Compound, Space group, Method, Result
zinc-blende gallium(III) phosphide, -, r2SCAN+D3(BJ), unit cell volume 162.4 Å³; number of atoms in the cell 8; volume per atom 20.30 Å³
HfMo3Zr2C2N4, #38, DFT-r2SCAN, unit cell volume (Z = 2) 270.3 Å³; volume per atom 11.26 Å³
Mg2Pb2SSe3, #156, MACE-MPA-0 (machine-learned potential), unit cell volume 258.2 Å³; number of formula units Z 1
CoPd, Pmmn, DFT-PBEsol, unit cell volume 50.74 Å³; number of atoms in the cell 4
SrPbTi2O6, Pmm2, DFT-PBE, unit cell volume 138.6 Å³; number of formula units Z 1
GeSSe, #1, DFT (LDA), unit cell volume (Z = 4) 283.0 Å³
Fe2Pt3Ni3, #99, SevenNet-l3i5 (machine-learned potential), unit cell volume 106.9 Å³; number of atoms in the cell 8
PbSi7, #121, PET-MAD-S 1.6 (machine-learned potential), unit cell volume (16 atoms) 355.8 Å³
Lu3O4F, Cc, DFT-r2SCAN, unit cell volume 431.4 Å³; number of atoms in the cell 32
Pd2GeSi, #26, HSE12+SOC, unit cell volume 121.8 Å³; number of formula units Z 2
TlHF2, #194, DFT-HSE06, unit cell volume (Z = 2) 162.9 Å³; volume per atom 20.36 Å³
ScGaF6, R-3, DFT-PBEsol, unit cell volume (hexagonal axes) 337.8 Å³; number of atoms in the cell 24; volume per atom 14.08 Å³
YNb3O6, #8, DFT-r2SCAN, unit cell volume 263.4 Å³; number of formula units Z 2
In3NPSb, #8, DFT-r2SCAN, unit cell volume 298.0 Å³; number of formula units Z 2
Fe4Se3Te, #25, SevenNet-l3i5 (machine-learned potential), unit cell volume (8 atoms) 130.1 Å³
Ho3Pd2Ga9, #71, DFT-r2SCAN, unit cell volume (Z = 2) 495.9 Å³; volume per atom 17.71 Å³
VCu3, #221, MACE-MPA-0 (machine-learned potential), unit cell volume 51.03 Å³; number of atoms in the cell 4
GaAlN2, #6, DFT (LDA), unit cell volume 169.6 Å³; number of formula units Z 4; volume per atom 10.60 Å³
W2Re2S7Te, #6, DFT (LDA), unit cell volume 210.3 Å³; number of formula units Z 1; volume per atom 17.52 Å³
La5Ir2, #15, DFT-PBEsol, unit cell volume 809.2 Å³; number of atoms in the cell 28
Hf5S3Se7, #156, DFT (LDA), unit cell volume (15 atoms) 337.7 Å³
BaRh2Ge2, #139, DFT-r2SCAN, unit cell volume (10 atoms) 214.0 Å³; volume per atom 21.40 Å³
RbLiHgTe, #216, rMS-RPBEl, unit cell volume 553.8 Å³; number of formula units Z 4; volume per atom 34.61 Å³
InAlP2, #115, PET-OMAD-S (machine-learned potential), unit cell volume 182.3 Å³; number of formula units Z 2
KIrTe2, #166, DFT-PBE, unit cell volume (hexagonal axes) 346.1 Å³; number of atoms in the cell 12
CuNi3O7, #8, DFT-HSE06, unit cell volume 287.3 Å³; number of formula units Z 2
Al4PAs2Sb, #25, MS1, unit cell volume 192.2 Å³; number of formula units Z 1
pyrochlore La2Ir2O7, -, DFT-r2SCAN, unit cell volume 1154 Å³; number of formula units Z 8
ScInB2O6, #148, DFT-r2SCAN, unit cell volume (hexagonal axes) 307.5 Å³; number of formula units Z 3; volume per atom 10.25 Å³
In2Ga3AlP2As4, #1, MACE-MPA-0 (machine-learned potential), unit cell volume (12 atoms) 294.4 Å³
In3B2N5, R3m, PET-OMAD-S (machine-learned potential), unit cell volume (hexagonal axes) 347.2 Å³; number of atoms in the cell 30
FeB-type YNi, Pnma, "PET-OMATPES (a learned potential that was trained on r2SCAN), at its own relaxed structure and not DFT's", unit cell volume (Z = 4) 160.7 Å³